Calculated properties

According to rev-vdW-DF2, Sb4Te3 [R-3m, #166] has a volume of the unit cell (hexagonal axes, 42 atoms) of 1353 Å³ and a volume per atom of 32.22 Å³.
According to PET-MAD-S 1.6 (machine-learned potential), NaLiAl2S4 [P3m1] has a volume of the unit cell (8 atoms) of 172.1 Å³.
At the r2SCAN+rVV10 level, CsScBrCl2 [Cmcm] shows a volume of the unit cell (20 atoms) of 584.0 Å³.
According to HSE, Mo2Co [I4/mcm, #140] has a volume of the unit cell of 163.3 Å³, a number of formula units Z of 4 and a volume per atom of 13.61 Å³.